Calculated properties

Task: estimate the DFT (r2SCAN) result for Nb$_{2}$Mo (space group I4/mmm, no. 139).
Answer: theoretical density 9.10 g/cm3, energy relative to competing phases -2 meV per atom, cohesive energy per atom 6.24 eV atom⁻¹ and density of states at the Fermi energy 0.85 per eV per atom

Task: estimate the DFT (r2SCAN) result for RbGaP2 (space group P21).
Answer: theoretical density 3.43 g/cm3, energy relative to competing phases 5 meV per atom and cohesive energy per atom 3.14 eV atom⁻¹

Q: What does r²SCAN+rVV10 give for glassy Ge$_{35}$Te$_{36}$Se$_{29}$ (remark: a learned potential made the glass)?
A: The density (d) is 4.929 g/cm3, the Young's modulus is 20.882 GPa, the mean number of nearest neighbours is 2.693, the average bond length d$_{avg}$ is 2.536 Å and the formation energy is -0.057 eV atom⁻¹.

Q: What does r²SCAN+rVV10 give for zincblende CdSe (space group F$\bar{4}$3m, no. 216)?
A: The theoretical density is 5.59 g/cm3, the energy relative to competing phases is -379 meV per atom and the cohesive energy per atom is 2.73 eV atom⁻¹.
As measured, it has a density of 5.66 g/cm³ (zinc blende). As measured, CdSe (P63mc) has a cohesive energy of 484 kJ/mol, or 2.51 eV per atom (heats of formation).

Q: What does DFT (r2SCAN) give for Ta$_{2}$WC$_{2}$Si (space group I4mm, no. 107)?
A: The theoretical density is 12.32 g/cm3, the mean NN distance is 2.218 Å, the unit-cell edge length a is 3.050 Å, the unit cell dimension c is 17.32 Å and the average distance from the W site to its 5 nearest neighbors is 2.178 Å.

Q: What does rev-vdW-DF2 give for Bi$_{2}$TeS$_{2}$ (space group P321, no. 150)?
A: The theoretical density is 6.71 g/cm3 and the energy relative to competing phases is 32 meV per atom.

Q: What does DFT (r2SCAN) give for Ta$_{3}$CoB$_{4}$ (space group Pmmm, no. 47) (non-spin-polarized)?
A: The theoretical density is 12.97 g/cm3, the cohesive energy per atom is 7.33 eV atom⁻¹ and the density of states at the Fermi energy is 0.572 per eV per atom.

Q: What does r²SCAN+rVV10 give for GaSn$_{6}$Te$_{8}$ (space group R$\bar{3}$, no. 148)?
A: The theoretical density is 6.04 g/cm3, the energy relative to competing phases is 130 meV per atom, the cohesive energy per atom is 3.09 eV atom⁻¹ and the density of states at the Fermi energy is 0.48 per eV per atom.

Task: estimate the DFT (r2SCAN) result for BaTiO3 (space group Amm2).
Answer: theoretical density 5.95 g/cm3
As measured, BaTiO3 (perovskite, P4mm) has a density of 6.02 g/cm³.

Task: estimate the DFT (r2SCAN) result for Li3Y3Te2O12 (space group Ia-3d).
Answer: theoretical density 5.27 g/cm3, energy relative to competing phases -33 meV per atom and cohesive energy per atom 5.35 eV atom⁻¹

Task: estimate the DFT (r2SCAN) result for CaNi10Zn19 (space group P4/m).
Answer: theoretical density 7.87 g/cm3, cohesive energy per atom 2.73 eV atom⁻¹ and density of states at the Fermi energy 0.339 per eV per atom

Task: estimate the DFT (r2SCAN) result for ordered Ba$_{2}$SbAs$_{0.5}$P$_{0.5}$Sn (space group Pm, no. 6) ((1,1) superlattice).
Answer: theoretical density 4.873 g/cm3, mean NN distance 2.896 Å, unit-cell edge length b 4.649 Å, angle between the a and c axes of the conventional cell 109.4 deg, mean P NN distance 2.565 Å and mean As NN distance 2.667 Å

Q: What does r²SCAN+U give for CrV3O6 (space group Ia-3)?
A: The theoretical density is 4.85 g/cm3 and the energy relative to competing phases is -2 meV per atom.

Task: estimate the DFT (r2SCAN) result for YSc$_{3}$Ag$_{4}$ (space group P4/mmm, no. 123).
Answer: theoretical density 6.502 g/cm3, mean NN distance 2.975 Å, unit-cell edge length a 4.896 Å, unit cell dimension c 6.981 Å and average distance from the Ag site to its 14 nearest neighbors 3.207 Å

Q: What does r²SCAN+rVV10 give for amorphous Si52Ti25B14Ge9 oxide (remark: a learned potential made the glass)?
A: The density (d) is 2.631 g/cm3, the Young's modulus is 58.901 GPa, the mean coordination of the cations is 4.029, the average bond length d$_{avg}$ is 1.669 Å and the formation energy is -2.869 eV atom⁻¹.

Q: What does r²SCAN+rVV10 give for glassy Ge$_{21}$Sb$_{17}$Te$_{62}$ (remark: a learned potential made the glass)?
A: The density (d) is 5.668 g/cm3, the Young's modulus is 23.210 GPa, the mean number of nearest neighbours is 2.727, the average bond length d$_{avg}$ is 2.795 Å and the formation energy is 0.032 eV atom⁻¹.

Q: What does DFT (r2SCAN) give for Lu3MoO (space group R-3c)?
A: The theoretical density is 11.02 g/cm3, the mean NN distance is 2.439 Å, the unit-cell edge length a is 6.486 Å, the unit cell dimension c is 15.81 Å and the average distance from the Mo site to its 3 nearest neighbors is 2.974 Å.

Q: What does r²SCAN+rVV10 give for orthorhombic SnS (space group Pnma, no. 62)?
A: The theoretical density is 5.10 g/cm3, the energy relative to competing phases is -87 meV per atom and the cohesive energy per atom is 3.79 eV atom⁻¹.
Measurements on it find a density of 5.08 g/cm³ (288 to 298 K) and a cohesive energy of 682 kJ/mol (heats of formation).

Task: estimate the DFT (r2SCAN) result for Nb$_{5}$Sn (space group Cmmm, no. 65).
Answer: theoretical density 8.72 g/cm3, energy relative to competing phases 28 meV per atom, cohesive energy per atom 6.03 eV atom⁻¹ and density of states at the Fermi energy 0.82 per eV per atom

Q: What does DFT (r2SCAN) give for MoWAl (space group Cmcm, no. 63)?
A: The theoretical density is 11.01 g/cm3, the mean NN distance is 2.681 Å, the unit-cell edge length a is 3.174 Å, the unit-cell edge length b is 13.04 Å, the unit cell dimension c is 4.474 Å and the average distance from the Mo site to its 8 nearest neighbors is 2.715 Å.

Q: What does DFT (r2SCAN) give for SrLa$_{4}$Ni$_{6}$In$_{11}$ (space group Cmmm, no. 65)?
A: The theoretical density is 7.72 g/cm3, the energy relative to competing phases is 10 meV per atom, the cohesive energy per atom is 3.76 eV atom⁻¹ and the density of states at the Fermi energy is 0.35 per eV per atom.

Q: What does revTPSS give for Ba$_{4}$AlSi$_{3}$ (space group Pmm2, no. 25)?
A: The theoretical density is 4.21 g/cm3 and the density of states at the Fermi energy is 0.57 per eV per atom.

Task: estimate the r²SCAN+rVV10 result for glassy Si$_{0.6}$Ca$_{0.4}$O$_{1.184}$N$_{0.278}$ (remark: a learned potential made the glass).
Answer: density (d) 2.809 g/cm3, Young's modulus 84.725 GPa, mean coordination of the cations 4.873, average bond length d$_{avg}$ 2.044 Å and formation energy -2.778 eV atom⁻¹

Task: estimate the DFT (r2SCAN) result for La$_{2}$AsF$_{2}$ (space group P$\bar{3}$m1, no. 164).
Answer: theoretical density 5.98 g/cm3, energy relative to competing phases 47 meV per atom, cohesive energy per atom 5.59 eV atom⁻¹ and density of states at the Fermi energy 0.55 per eV per atom